ZnAs in Pbca by r2SCAN+rVV10 -> cohesive energy per atom 2.56 eV/atom
Sc2Zn16Si in R3m, no. 160 by r2SCAN -> ħω_p (intraband, unscreened) 4.04 eV, lowest principal unscreened plasma frequency 3.78 eV, energy of the lowest-lying plasmon 13.13 eV, opaque-surface solar absorptance α_sol 36 %, visible transmittance T_vis at a film thickness of 10 nm 13 %, hyperbolic bandwidth 0.00 eV
HgBeTe2 in I-42d, no. 122 by r2SCAN and r2SCAN+rVV10 -> largest component of the Pockels tensor 9.39 pm/V, largest EO figure of merit n³r 288 pm/V, maximum n³r/ε with ε along the applied field 19.2 pm/V
Ca2SnSe4 in Pbam, no. 55 by r2SCAN+rVV10 shifted to the HSE06 gap -> theoretical blueshift of the absorption onset from the bandgap 0.50 eV, direct-transition absorption onset at α = 10 × 10⁴ cm⁻¹ 2.14 eV, direct contribution to the absorption coefficient at 589 nm 9.2 per μm, ideal PCE at 0.5 μm absorber thickness (direct transitions only) 17.1 %
YAg2InS4 in Imma by r2SCAN -> ΔE(VB1–VB2) 0.08 eV
NaCaVO4 in Cmcm, at 300 K by r2SCAN -> frequency at which the normalised accumulated lattice thermal conductivity for 100 nm crystallites reaches 50% 88 cm⁻¹, frequency at which the normalised accumulated lattice thermal conductivity for 100 nm crystallites reaches 90% 264 cm⁻¹
TiW3 in Immm, no. 71 by EAM (force field) -> frequency of the lowest Γ-point optical mode (negative values denote imaginary frequencies) 122.1 cm⁻¹
(02-21)-oriented Ti4CrMnInAl surface in R3m, no. 160 by r2SCAN -> γ_surf 2.04 J m⁻²
delafossite copper indium oxide, valence-band holes by HSE06 + spin-orbit coupling -> Seebeck coefficient at 600 K and a carrier concentration of 1e+18 cm⁻³ 822 μV K⁻¹, Seebeck coefficient at 600 K and a carrier concentration of 1e+19 cm⁻³ 624 μV K⁻¹, Seebeck coefficient at 600 K and a carrier concentration of 1e+20 cm⁻³ 426 μV K⁻¹, Seebeck coefficient at 600 K and a carrier concentration of 1e+21 cm⁻³ 228 μV K⁻¹
beta-AuSe in C2/m by optB86b-vdW -> heat of formation -0.05 eV/atom; vs experiment: formation enthalpy = -9.008 kJ/mol
(12-32)-oriented Sr4HfO6 surface in R-3c, no. 167 by r2SCAN -> γ_surf 1.04 J m⁻²
Cs2FeTe2 in Ibam, no. 72 by r2SCAN+rVV10 -> EFG Vzz (Cs) -3.77 ×10²¹ V/m², η of the EFG at Cs 0.20, Cs quadrupolar coupling magnitude 0.312 MHz, max. NQR freq. (Cs) 0.067 MHz, EFG Vzz (Fe) -0.94 ×10²¹ V/m², η of the EFG at Fe 0.94
CoNiPd in C2/m, no. 12 by r2SCAN + spin-orbit coupling -> μ₀M_spin 0.97 T
KZn2(BO3)Cl2 in R32, no. 155, antisite chlorine on the oxygen sublattice (ClO), growth conditions giving the lowest defect formation energy by r2SCAN with HSE06 band edges -> formation energy ΔEf with the Fermi level at the center of the bandgap 1.62 eV
CsGaH4 in Pnma, (100) surface, 4.9 Å film by HSE06 (remark: doubtful: the cells may differ in a second way, such as a distortion that only some of them made, so their differences needn't come from the stated change) -> theoretical direct gap Eg,dir 5.942 eV
(10-10)-oriented MnFe3 surface in P6_3/mmc, no. 194, MnFe-terminated, with 2 Fe beneath by r2SCAN -> vacuum work function 4.42 eV
Ru6Pt4CuNiAl4 in I4/mmm, no. 139 by vdW-DF2 (remark: doubtful: it includes the strain energy of another functional's geometry) -> heat of formation -0.12 eV/atom
La2Mo2N5 in P4/mmm by r2SCAN -> ħω_p (intraband, unscreened) 4.07 eV, lowest principal unscreened plasma frequency 2.89 eV, energy of the lowest-lying plasmon 13.36 eV, opaque-surface solar absorptance α_sol 55 %, visible transmittance T_vis at a film thickness of 10 nm 32 %, hyperbolic bandwidth 0.00 eV
In3GaN2As2 in Cm, no. 8, neutral antisite indium on the gallium sublattice (InGa), relative to the pure elements, supercell of 48 atoms by r2SCAN -> ΔEf 0.52 eV
La2CuInS5 in Pnma, no. 62 by r2SCAN shifted to the HSE06 gap -> long-wavelength refractive index 2.74, clamped-ion dielectric permittivity ε(∞) 7.53, 589 nm refractive index 3.13, double refraction at long wavelengths 0.030, Δn at 589 nm 0.251, direct-transition absorption onset at α = 1 × 10⁴ cm⁻¹ 2.07 eV
Ca2PdGa7 in P-4m2, no. 115 by r2SCAN -> ρλ product along the least favorable axis 34.3 ×10⁻¹⁶ Ω m²
P-6m2 WN(0001)/Fm-3m Na2Te(111) interface, coincidence cell 2 by r2SCAN+rVV10 -> shortest distance across the interface 2.89 Å, interface dipole 3.51 eV
tricalcium silicate in P6_3mc, no. 186 by r2SCAN -> clamped-ion dielectric permittivity ε(∞) 3.01, ionic permittivity 6.98, refraction index 1.73, birefringence magnitude 0.003, optical reflectivity at photon energies below Eg 0.072, αel 11.7 Å³ per formula unit; vs experiment: Ca3SiO5 (alite): refractive index = 1.718 (at 589 nm); Ca3SiO5 (phase not stated): size of the birefringence = 0.009
SrCaAu2P2 in P-3m1, no. 164 by PBEsol -> bulk modulus B0 76 GPa
CaAlH5 in P21/c by r2SCAN -> u_rms(Ca) along a at 298 K 0.101 Å, root-mean-square displacement of calcium atoms along b at 298 K 0.108 Å, rms thermal displacement of Ca atoms parallel to c at 298 K 0.092 Å, u_rms(Al) along a at 298 K 0.086 Å, root-mean-square displacement of aluminum atoms along b at 298 K 0.102 Å, rms thermal displacement of Al atoms parallel to c at 298 K 0.082 Å
NbNi4Zn5 in P4/mmm by r2SCAN -> modulus of elasticity in shear 48.9 GPa, Young's modulus E 134 GPa, lateral contraction ratio ν 0.37, mass density 8.75 g/cm^3, bulk modulus under hydrostatic loading 166 GPa, universal elastic anisotropy (AU) 11
ordered Ta0.2Nb0.8Mn in P4/mmm, no. 123 by r2SCAN -> R at λ = 450 nm 62 %, R at λ = 550 nm 63 %, R at λ = 633 nm 62 %, R at λ = 650 nm 61 %
K3Ag3As2 in R-3m, no. 166, strontium substituting for silver (SrAg) by HSE06 -> trap level Et − Ev (+/0) 1.43 eV, trap depth Ec − Et (+/0) 0.20 eV
PbSn2S3 in P-3m1, no. 164, [1-100] axis strained uniaxially by -0.75% by HSEsol -> theoretical E_gap 0.00 eV
Hf2TaSe6 in C2/m, no. 12 by r2SCAN+rVV10 -> 5d-projected local density of states at the Fermi level per eV per hafnium atom 0.37, 5d-projected local density of states at the Fermi level per eV per tantalum atom 1.15, 4p-projected local density of states at the Fermi level per eV per selenium atom 0.10
Sr7Sb3N2 in I4/mmm, no. 139 by r2SCAN+rVV10 -> real part of the relative permittivity at 633 nm 7.1, absorptive part ε2 of the complex permittivity for 633 nm light 0.73
HgBeS2 in Pna21, (110) surface, ending in Hg over S, from the bulk band edges by HSE06 -> CBM depth below vacuum 4.03 eV